Computed values

In the lab, ZnGeP2 (I-42d) shows a hole mass of 0.5 m_e (chalcopyrite). With HSE06 with spin-orbit coupling where it matters, averaged at 300 K, over all directions, we obtain for chalcopyrite zinc germanium phosphide [I-42d] a ⟨m_h*⟩ (HSE06) of 0.42 m₀. With r2SCAN, we obtain for Y₃RuCu [Pmmn] a spectral width of the hyperbolic regime of 0.00 eV and a mean imaginary part of the interband dielectric function from 800 to 2500 nm of 38. Calculations on HfZrFeRu [F-43m] with r2SCAN yield a modulus of rigidity of 76.6 GPa, an elastic modulus of 200 GPa, a lateral contraction ratio ν of 0.31, a density ρ of 10.7 g/cm^3, a bulk modulus B of 171 GPa and a universal anisotropy of 0.23. Calculations on NaLaTiO4 [P4/nmm] with r2SCAN yield an occupation n_5d per La atom of 1.1, a DOS-weighted average of E − E_VBM over occupied La 5d states of -2.01 eV, an occupation n_4f per La atom of 0.2, a DOS-weighted average of E − E_VBM over occupied La 4f states of -1.15 eV, an occupation n_3d per Ti atom of 2.0 and a DOS-weighted average of E − E_VBM over occupied Ti 3d states of -2.98 eV.